## LiMg₂AtO₆ (#146)
r2SCAN results
density-of-states mass of conduction electrons: 0.66 m_e
CB effective density of states at 300 K: 1.3e+19 cm⁻³
effective mass (holes): 7.1 m_e
mdh*: 18 m_e
valence band effective density of states Nv at 300 K: 1.9e+21 cm⁻³
energy separation ΔE to the next valence band: 0.03 eV

## C7H6N2O3 (P21/c)
r2SCAN+rVV10 results
density-of-states mass of conduction electrons: 6.9 m_e
CB effective density of states at 300 K: 4.5e+20 cm⁻³
gap to the next-higher conduction band: 0.00 eV
effective mass (holes): 4.7 m_e
mdh*: 4.0 m_e
valence band effective density of states Nv at 300 K: 2e+20 cm⁻³

## RbTlWS₄ (#11)
r2SCAN+rVV10 results
density-of-states mass of conduction electrons: 2.0 m_e
CB effective density of states at 300 K: 7.1e+19 cm⁻³
gap to the next-higher conduction band: 0.14 eV
effective mass (holes): 1.6 m_e
mdh*: 2.9 m_e
valence band effective density of states Nv at 300 K: 1.2e+20 cm⁻³

## Rb₂FeNpO₆ (#225)
r2SCAN+U results
density-of-states mass of conduction electrons: 37 m_e
CB effective density of states at 300 K: 5.6e+21 cm⁻³
gap to the next-higher conduction band in the same spin channel: 0.09 eV
effective mass (holes): 2.1 m_e
mdh*: 7.4 m_e
valence band effective density of states Nv at 300 K: 5e+20 cm⁻³

## NbB₅O₁₀ (#14)
r2SCAN results
density-of-states mass of conduction electrons: 8.8 m_e
CB effective density of states at 300 K: 6.5e+20 cm⁻³
gap to the next-higher conduction band: 0.00 eV
effective mass (holes): 23 m_e
mdh*: 13 m_e
valence band effective density of states Nv at 300 K: 1.2e+21 cm⁻³

## Fr₂Ga₂Sb₂O₇ (#164)
r2SCAN results
density-of-states mass of conduction electrons: 1.5 m_e
CB effective density of states at 300 K: 4.7e+19 cm⁻³
gap to the next-higher conduction band: 0.93 eV
effective mass (holes): 14 m_e
mdh*: 26 m_e
valence band effective density of states Nv at 300 K: 3.4e+21 cm⁻³

## KGaBr₆ (#1)
r2SCAN+rVV10 results
density-of-states mass of conduction electrons: 6.7 m_e
CB effective density of states at 300 K: 4.3e+20 cm⁻³
gap to the next-higher conduction band: 1.64 eV
effective mass (holes): 7.0 m_e
mdh*: 9.9 m_e
valence band effective density of states Nv at 300 K: 7.8e+20 cm⁻³

## boron diselenide (#14)
r2SCAN+rVV10 results
density-of-states mass of conduction electrons: 5.5 m_e
CB effective density of states at 300 K: 3.2e+20 cm⁻³
gap to the next-higher conduction band: 0.00 eV
effective mass (holes): 2.7 m_e
mdh*: 3.6 m_e
valence band effective density of states Nv at 300 K: 1.7e+20 cm⁻³

## sabinaite (Na₄Zr₂TiO₄(CO₃)₄)
r2SCAN results
density-of-states mass of conduction electrons: 8.9 m_e
CB effective density of states at 300 K: 6.6e+20 cm⁻³
gap to the next-higher conduction band: 0.00 eV
effective mass (holes): 8.4 m_e
mdh*: 12 m_e
valence band effective density of states Nv at 300 K: 1.1e+21 cm⁻³

## Ba₂SrGa₂O₆ (#139)
r2SCAN results
density-of-states mass of conduction electrons: 0.43 m_e
CB effective density of states at 300 K: 7e+18 cm⁻³
gap to the next-higher conduction band: 1.35 eV
effective mass (holes): 1.3 m_e
mdh*: 2.3 m_e
valence band effective density of states Nv at 300 K: 8.5e+19 cm⁻³

## NaOsH₂Cl₈ (#12)
r2SCAN+rVV10 results
density-of-states mass of conduction electrons: 5.7 m_e
CB effective density of states at 300 K: 3.4e+20 cm⁻³
gap to the next-higher conduction band in the same spin channel: 0.10 eV
effective mass (holes): 1.9 m_e
mdh*: 3.0 m_e
valence band effective density of states Nv at 300 K: 1.3e+20 cm⁻³

## CuGa₂O(SeO₃)₃ (#53)
r2SCAN results
density-of-states mass of conduction electrons: 9.0 m_e
CB effective density of states at 300 K: 6.8e+20 cm⁻³
gap to the next-higher conduction band in the same spin channel: 0.05 eV
effective mass (holes): 4.4 m_e
mdh*: 6.2 m_e
valence band effective density of states Nv at 300 K: 3.8e+20 cm⁻³

## Y2HfO5 (P21/c)
r2SCAN results
density-of-states mass of conduction electrons: 3.8 m_e
CB effective density of states at 300 K: 1.8e+20 cm⁻³
gap to the next-higher conduction band: 0.00 eV
effective mass (holes): 4.4 m_e
mdh*: 5.9 m_e
valence band effective density of states Nv at 300 K: 3.6e+20 cm⁻³

## Mg2SeBr2 (P-3m1)
r2SCAN+rVV10 results
density-of-states mass of conduction electrons: 1.0 m_e
CB effective density of states at 300 K: 2.5e+19 cm⁻³
gap to the next-higher conduction band: 1.71 eV
effective mass (holes): 1.2 m_e
mdh*: 3.6 m_e
valence band effective density of states Nv at 300 K: 1.7e+20 cm⁻³

## Ca₂Mn(BO₃)₂ (#12)
r2SCAN+U results
density-of-states mass of conduction electrons: 0.82 m_e
CB effective density of states at 300 K: 1.9e+19 cm⁻³
gap to the next-higher conduction band in the same spin channel: 0.66 eV
effective mass (holes): 45 m_e
mdh*: 17 m_e
valence band effective density of states Nv at 300 K: 1.8e+21 cm⁻³

## K2Cd2Ge2O7 (P-31m)
r2SCAN results
density-of-states mass of conduction electrons: 0.32 m_e
CB effective density of states at 300 K: 4.5e+18 cm⁻³
gap to the next-higher conduction band: 3.32 eV
effective mass (holes): 2.5 m_e
mdh*: 4.7 m_e
valence band effective density of states Nv at 300 K: 2.5e+20 cm⁻³

## TlAuThTe₃ (#63)
r2SCAN+rVV10 results
density-of-states mass of conduction electrons: 2.4 m_e
CB effective density of states at 300 K: 9.5e+19 cm⁻³
gap to the next-higher conduction band: 0.00 eV
effective mass (holes): 0.81 m_e
mdh*: 1.6 m_e
valence band effective density of states Nv at 300 K: 5e+19 cm⁻³

## Li₂Cu₂TeO₆ (#12)
r2SCAN results
density-of-states mass of conduction electrons: 21 m_e
CB effective density of states at 300 K: 2.5e+21 cm⁻³
gap to the next-higher conduction band in the same spin channel: 0.01 eV
effective mass (holes): 5.0 m_e
mdh*: 8.1 m_e
valence band effective density of states Nv at 300 K: 5.8e+20 cm⁻³

## TlPmMo₂O₈ (#126)
r2SCAN results
density-of-states mass of conduction electrons: 2.2 m_e
CB effective density of states at 300 K: 8e+19 cm⁻³
gap to the next-higher conduction band: 0.00 eV
effective mass (holes): 2.4 m_e
mdh*: 4.6 m_e
valence band effective density of states Nv at 300 K: 2.5e+20 cm⁻³

## C₁₄H₉ClN₂ (#4)
r2SCAN+rVV10 results
density-of-states mass of conduction electrons: 7.9 m_e
CB effective density of states at 300 K: 5.6e+20 cm⁻³
gap to the next-higher conduction band: 0.02 eV
effective mass (holes): 5.7 m_e
mdh*: 11 m_e
valence band effective density of states Nv at 300 K: 9.2e+20 cm⁻³

## LiGdSe₂ (#166)
r2SCAN results
density-of-states mass of conduction electrons: 1.3 m_e
CB effective density of states at 300 K: 3.6e+19 cm⁻³
gap to the next-higher conduction band in the same spin channel: 0.00 eV
effective mass (holes): 0.84 m_e
mdh*: 2.2 m_e
valence band effective density of states Nv at 300 K: 8.2e+19 cm⁻³

## Rb₂Rh(NO₃)₅·H₂O (#2)
r2SCAN results
density-of-states mass of conduction electrons: 19 m_e
CB effective density of states at 300 K: 2e+21 cm⁻³
gap to the next-higher conduction band: 0.06 eV
mdh*: 21 m_e
valence band effective density of states Nv at 300 K: 2.4e+21 cm⁻³
energy separation ΔE to the next valence band: 0.02 eV

## Mg₃MoN₄ (#31)
r2SCAN results
density-of-states mass of conduction electrons: 8.7 m_e
CB effective density of states at 300 K: 6.4e+20 cm⁻³
gap to the next-higher conduction band: 0.00 eV
effective mass (holes): 2.3 m_e
mdh*: 4.3 m_e
valence band effective density of states Nv at 300 K: 2.2e+20 cm⁻³

## TlAgGa₂Cl₈ (#148)
r2SCAN+rVV10 results
density-of-states mass of conduction electrons: 1.5 m_e
CB effective density of states at 300 K: 4.8e+19 cm⁻³
gap to the next-higher conduction band: 0.69 eV
effective mass (holes): 8.5 m_e
mdh*: 12 m_e
valence band effective density of states Nv at 300 K: 9.8e+20 cm⁻³